Computed values

HSE06 + spin-orbit coupling predicts that electrons in As2Te2S (space group P-1) has a Seebeck coefficient at 300 K (doping 1e+18 per cm³) of -471 μV/K, a Seebeck coefficient at 300 K (doping 1e+19 per cm³) of -279 μV/K, a Seebeck coefficient at 300 K (doping 1e+20 per cm³) of -125 μV/K and a Seebeck coefficient at 300 K (doping 1e+21 per cm³) of -22 μV/K. hybrid DFT (HSE06) gives YCe₂N₃ (space group #71) a sizes of the largest moments within atomic spheres (Ce) of 0.85 μB. r2SCAN+rVV10 predicts that Cs₂GeBr₂Cl₄ (space group #139) has an electron mass (in the ab plane) of 0.61 m_e and an electron mass (along c) of 0.45 m_e. spline MEAM (force field) predicts that Si (space group Ia-3) (+1.5% biaxial strain in the (110) plane) has an energy relative to the unstrained cell of 7.083 meV/atom and a mean in-plane stress, positive in tension of 3.424 GPa. DFT-LDA predicts that Sb₅Ga₃N₄As₄ (space group #160) (remark: doubtful: it includes the strain energy of another functional's geometry) has an energy of formation of 0.19 eV/atom. r2SCAN+U+rVV10 shifted to the HSE06 gap predicts that Sn₂NiF₆ (space group #147) has a refractive index at long wavelengths of 1.82, an electronic permittivity of 3.33, a refractive index at 589 nm of 1.86, a birefringence at long wavelengths of 0.075, a birefringence at 589 nm of 0.084 and a Abbe number of 29. r2SCAN with HSE06 band edges predicts that B at the Si position (B_Si) in Al₂BeSiN₄ (space group #121) (remark: further charges may be stable) has a zero phonon line (electron capture at charge 0) of 2.92 eV, a relaxation energy (electron capture at charge 0) of 1.51 eV, a mean phonon energy (electron capture at charge 0) of 60 meV, a lower bound on the Huang Rhys factor (electron capture at charge 0) of 25.2, a classical barrier to nonradiative capture (electron capture at charge 0) of 0.33 eV and an emission peak if radiative (electron capture at charge 0) of 1.42 eV. DD-RSH-CAM predicts that ordered BaSn₀.₇₅Ge₀.₂₅O₃ (space group #1) has a theoretical band gap of 5.90 eV. r2SCAN+rVV10 predicts that C₆H₁₇Cl₂N₃O₅Pt (space group #2) has an electron mass (at 13° from a) of 12 m_e and an electron mass (at 10° from the normal to the ac plane) of 28 m_e. G0W0@r2SCAN predicts that Sn5Sb2 (space group R-3m) (start: r²SCAN) has a lifetime of electrons at 2 eV by G0W0 of 9.4 fs, an inelastic mean free path of electrons at 2 eV by G0W0 of 13.3 nm, a lifetime of holes at 2 eV by G0W0 of 8.6 fs, an inelastic mean free path of holes at 2 eV by G0W0 of 8.4 nm and an inelastic mean free path of electrons at 5 eV by G0W0 of 2.4 nm. r2SCAN+rVV10 with HSE06 band edges predicts that As at the Se position (As_Se) in In₂Se₃ (space group #9) (Wyckoff position 4a at (0.18, 0.08, 0.39), chemical potentials most favourable to the defect) has a formation energy with Fermi level at valence band top (charge 0) of 1.14 eV and a formation energy with Fermi level at valence band top (charge -1) of 1.50 eV. r2SCAN+rVV10 gives a-Ge₂₇S₇₃ (at.%) (remark: a learned potential made the glass; this method failed its lab check; its conductivities tend to be low) a Allen-Feldman thermal conductivity at 300 K of 0.178 W/(m K) and a thermal diffusivity at 300 K of 0.141 mm²/s. r2SCAN+rVV10 gives PrKSiSe₄ (space group #4) an energy of formation of -1.45 eV/atom. DFT (r2SCAN) predicts that SnP₃ (space group #166) has a states at the Fermi level of 0.21 per eV per atom. DFT (PBEsol) predicts that Bi₂CuAuO₂Se₂ (space group #115) (remark: without LO-TO splitting) has a top optical phonon of 412 cm-1. hybrid DFT (HSE06) gives PdSrSi (space group #194) a volume of 23.8 Å³/atom. MACE-MPA-0 (machine-learned potential) predicts that GaPt₅ (space group #12) has a lowest optical phonon at the zone centre (negative if imaginary) of 38.56 cm⁻¹. BEEF-vdW gives Pt7GeSi6 (space group P4/mmm) (on the lattice of Co7GeSi6) a density of states within about 0.4 eV of the Fermi level of 0.243 states/eV per atom. r2SCAN+rVV10 with HSE06 band edges predicts that a B vacancy (V_B) in C₂H₉BKN (space group #14) (reservoirs: phases into which the host would decompose) has a formation energy with Fermi level in mid gap of 1.02 eV. r2SCAN+rVV10 predicts that I-4 Ni3P(110) on F-43m ScPdSb(110) has a shortest distance across of 2.50 Å and an interface dipole of 0.830 eV. PET-MAD-S 1.6+D3(BJ) (machine-learned potential) gives AgInTeS (space group I212121) (+1% uniaxial strain along [100]) an energy relative to the unstrained cell of 0.152 meV/atom and a uniaxial stress, positive in tension of 0.173 GPa. TM predicts that NiFeAs (space group #189) (remark: doubtful) has a volume of 12.1 Å³/atom. hybrid DFT (HSE06) gives a neutral P vacancy (site 2 of 3) in Ga8P6AsSb (space group Amm2) (32-atom cell) a theoretical widest gap near the Fermi level of 0.502 eV and a theoretical gap between filled and empty levels of 0.000 eV. DFT (r2SCAN) predicts that K₂P₂O₅F₂ (space group #15) has a shear modulus of 10.2 GPa, a Young's modulus of 26.1 GPa, a Poisson ratio of 0.28, a density of 2.49 g/cm³, a hydrostatic bulk modulus of 17.6 GPa and a universal anisotropy index of 2.4.